B4Fe2Ir3Y2 (No. 69)
functional: DFT-r2SCAN
total spin moment: 0.00 μB per formula unit

Sc2Co2Al (Immm)
functional: DFT-r2SCAN
total spin moment: 0.00 μB per formula unit

BaMg2MnTe4 (No. 63)
functional: r2SCAN+rVV10
total spin moment: 0.00 μB per formula unit

Br2CrI (No. 2)
functional: r2SCAN+rVV10
total spin moment: 3.0 μB per formula unit

Co3Fe2MnNi2 (No. 65)
functional: HISS
remark: not the ground state
total spin moment: 16.00 μB per formula unit

BiTe3Y4 (No. 166)
functional: r2SCAN+rVV10
total spin moment: 0.00 μB per formula unit

Rb2LuInBr6 (Pc)
functional: r2SCAN+rVV10
total spin moment: 0.00 μB per formula unit

BaCoS2O8 (R-3)
functional: DFT-HSE06
total spin moment: 3.0 μB per formula unit

CuGd2KMo4O16 (No. 15)
functional: DFT-r2SCAN
total spin moment: 0.00 μB per formula unit

WReS4 (P-6m2)
functional: rSCAN
remark: another spin order may be lower
total spin moment: 0.91 μB per formula unit

Cd5Mn3Se4Te4 (No. 160)
functional: DFT-PBEsol
remark: not the ground state
total spin moment: 14.95 μB per formula unit

Cs4Fe3MnO8 (No. 1)
functional: DFT-HSE06
remark: the magnetic order is undecided
total spin moment: 1.00 μB per formula unit